DFT results

Crystal  Space group  Functional  Remark  Result
chalcopyrite AgAlS₂  I4̄2d  r2SCAN  -  cell volume (Z = 4) 339.8 Å³
Ga₆AlBP₄Sb₄  Cm  PBEsol  -  volume of the conventional unit cell (Z = 2) 732.2 Å³
Sc₁₅OsMo₈O₄₈  Fmm2  r2SCANh  -  conventional cell volume (288 atoms) 3326 Å³
Cs₃TeO₄H  P4̄3m  MACE-MPA-0 (machine-learned potential)  -  cell volume V (Z = 1) 243.1 Å³
Na₂CuMgF₆  P2₁/c  r2SCAN  -  unit-cell volume 225.8 Å³; number of atoms in the cell 20
Fe₂Pt₅Ni₃  C2/m  PBEsol  -  unit cell volume 261.2 Å³; number of formula units Z 2
La₂MgPb  P6₃/mmc  MACE-MPA-0 (machine-learned potential)  -  unit cell volume (Z = 2) 254.0 Å³; volume per atom 31.75 Å³
BaSrLaAlO₅  Fmmm  HSE06  -  conventional cell volume 1071 Å³; number of formula units Z 8
Ca₂Ge₂TeSe₃  Pm  rev-vdW-DF2  -  unit cell volume 210.7 Å³; number of formula units Z 1
Zn₂(NH₃)Se₂  Pmn2₁  r2SCAN+rVV10  -  volume of the unit cell (16 atoms) 244.2 Å³
AlCu  P6̄m2  EAM (force field)  doubtful: it relaxed to a cell whose proportions differ from the given one's by over 8%  unit cell volume 28.66 Å³; number of formula units Z 1; volume per atom 14.33 Å³
anatase-type SnO₂  I4₁/amd  r2SCAN  -  unit cell volume 164.0 Å³; number of atoms in the cell 12
MgLa2O4  I4/mmm  SevenNet-l3i5 (machine-learned potential)  -  unit cell volume (14 atoms) 193.4 Å³
K₂CN₂  I4/mmm  r2SCAN+rVV10  -  volume of the conventional unit cell (Z = 2) 178.6 Å³; volume per atom 17.86 Å³
Zn₂As₂O₇  P1̄  MACE-MPA-0 (machine-learned potential)  -  volume of the conventional unit cell (Z = 2) 277.6 Å³
Ir₂VO₇  Pnma  r2SCAN+rVV10  -  conventional cell volume (Z = 4) 446.8 Å³; volume per atom 11.17 Å³
In₃NSb₂  P3m1  PET-OMat-S (machine-learned potential)  -  unit cell volume 174.3 Å³; number of atoms in the cell 6
AgCuGa₂Se₄  Amm2  PBEsol+D3(BJ)  -  volume of the unit cell (16 atoms) 365.3 Å³
MnP-type NiSi  Pnma  LDA  -  unit-cell volume (8 atoms) 92.38 Å³
Ba₂O(SO₄)  C2/m  r2SCAN0  -  unit cell volume 560.3 Å³; number of formula units Z 4
BaZnP₂O₇  P1̄  PBE+D3  -  volume of the conventional unit cell 289.5 Å³; number of atoms in the cell 22
LiNi  R-3m  PBEsol  -  unit cell volume (hexagonal axes) 222.8 Å³; number of formula units Z 9
HfSe2  P21/c  r2SCAN  -  volume of the conventional unit cell (12 atoms) 279.8 Å³; volume per atom 23.32 Å³
MgS₂  R3̄m  PBEsol  -  unit cell volume (hexagonal axes) 182.2 Å³; number of atoms in the cell 9
MgGa₂SiAs₄  Aem2  PBEsol  -  unit-cell volume (32 atoms) 739.0 Å³; volume per atom 23.09 Å³
CaMg₂SeS₂  Immm  SCAN+rVV10  -  unit cell volume (12 atoms) 244.0 Å³
trigonal Te  P3121  LDA  -  unit cell volume (3 atoms) 95.40 Å³; volume per atom 31.80 Å³
Hf₂Ta₃Si₄  P2₁/c  r2SCAN  -  unit-cell volume 292.3 Å³; number of atoms in the cell 18
MgZn2SeTe2  Imm2  r2SCAN  -  cell volume V (12 atoms) 335.9 Å³; volume per atom 28.00 Å³
CdZn₃S₃Te  P3m1  r2SCAN+rVV10  -  volume of the unit cell 183.0 Å³; number of formula units Z 1
Tl₂Cu₃Se₄  Fmmm  PBEsol  -  volume of the unit cell 777.7 Å³; number of atoms in the cell 36; volume per atom 21.60 Å³
In₃GaP₃Sb  Amm2  r2SCAN  -  unit cell volume 423.3 Å³; number of formula units Z 2